Simulation summary

Within DFT-r2SCAN, Ti$_3$CdC$_2$ MAX phase is found to have a mass density of 5.81 g/cm3, an energy relative to the most stable decomposition products of -8 meV per atom, a cohesive energy of 5.84 eV/atom and a N(E$_F$) of 0.34 per eV per atom.
Ni$_3$Cu [I4/mmm] was studied in DFT-r2SCAN, where its D(E$_F$) equals 0.85 per eV per atom.
Within DFT-HSE06, Ge$_5$Te$_6$ [C2/m] is found to have a N(E) within ~0.4 eV of E$_F$ of 0.446 states/eV per atom.
Within the study of adsorption in HSE06 (starting from r2SCAN's structures), Ta$_2$Ge$_2$C(0001) [P6$_3$/mmc] is found to have a DFT-HSE06 adsorption energy of atomic oxygen of 0.05 eV.
Within DFT-r2SCAN, Mn2VGa [P4/mmm] is found to have a PDOS(E$_F$) of manganese 3d orbitals per eV per atom of Mn of 0.19, a PDOS(E$_F$) of vanadium 3d orbitals per eV per atom of V of 0.34, a PDOS(E$_F$) of gallium 4s orbitals per eV per atom of Ga of 0.040 and a PDOS(E$_F$) of gallium 4p orbitals per eV per atom of Ga of 0.15.
Within MACE-MPA-0 (machine-learned potential), AuAgNi$_6$In$_4$ [P3m1] (remark: without LO-TO splitting) is found to have a maximum zone-center phonon frequency (no LO-TO splitting) of 206 cm-1.
Mg$_3$MoPd$_{12}$ [P4/mmm] was studied in DFT-r2SCAN, where its D(E$_F$) equals 0.74 per eV per atom.
Within DFT-r2SCAN, Ba2MgIn2 [C2/m] is found to have an imaginary part of the interband dielectric function at 0.5 eV of 41, an imaginary part of the interband dielectric function at 0.75 eV of 30, an imaginary part of the interband dielectric function at 1 eV of 23, an imaginary part of the interband dielectric function at 1.25 eV of 18, an imaginary part of the interband dielectric function at 1.5 eV of 18 and an imaginary part of the interband dielectric function at 2 eV of 17.